DFT results

We ran r2SCAN meta-GGA on CaIrZn in C2/m and found that its shortest Ir–Ir bond length is 2.45 Å, its dNN(Ir–Zn) is 2.50 Å and its dNN(Ca–Ir) is 3.04 Å.

We ran r2SCAN+U on S8 V9 in P1 (remark: without LO-TO splitting) and found that its highest Γ-point phonon frequency is 385 cm⁻¹.

We ran r2SCAN meta-GGA on Al1 Cr4 Mo1 in F4̄3m and found that its reflectance dip wavelength is 610 nm and its reflectivity at the dip is 61 %.

When CaScAlSiO6 in C2 is calculated with r2SCAN meta-GGA, the E_above_hull is 12 meV/atom, the cohesive energy per atom is 6.59 eV atom⁻¹ and the mass per unit volume is 3.35 g/cm^3.

When Pt2SnS6 in P-3m1 is calculated with r2SCAN+rVV10, the net spin moment is 0.00 μB per atom.

We ran r2SCAN+rVV10 on β-Li₃Sb (110) on top of cubic SrTiO₃ (110) and found that its work of separation (WoS) is 1.44 J m⁻², its closest atomic contact across the interface is 1.84 Å and its interface dipole Δ is 0.53 eV.

We ran r2SCAN meta-GGA on alpha-MgSO₄ and found that its temperature coefficient of the conduction band edge at 300 K (fixed lattice) is -0.46 meV/K, its conduction band edge shift due to zero-point motion in a fixed cell is -329 meV and its conduction band edge shift at 300 K (fixed lattice) is -400 meV.

We ran r2SCAN meta-GGA on C1 Ca1 N2 in R3̄m and found that its max. polar LO freq. is 2221 cm⁻¹.

When Ca2 Se3 Sn1 in P3̄m1 is calculated with DFT (PBEsol), the volume is 26.0 Å^3/atom.

When Cd1 P2 in Pna2₁ (ε_biax = +2% in the (100) plane) is calculated with HSE06 hybrid DFT, the longest center-to-vertex distance in the Cd coordination polyhedron is 2.651 Å and the εzz (z normal to the (100) plane) is -1.607 %.

When Va_In in Ga3 In1 N4 in P3m1 is calculated with r2SCAN with HSE06 band edges (remark: further charges may be stable), the ZPL position for electron capture by a center of charge +2 is 1.38 eV, the structural relaxation energy after a defect of charge +2 captures an electron is 0.63 eV, the PL band maximum ħω_max for radiative capture of a CBM electron in charge state +2 is 0.75 eV and the emission linewidth at 300 K for electron capture by the +2 charge state is 0.47 eV.

When Cl3 Tl1 V1 in P6₃/mmc is calculated with HSE06 hybrid DFT, the largest unsigned sphere-projected magnetic moment among vanadium sites is 2.42 Bohr magnetons.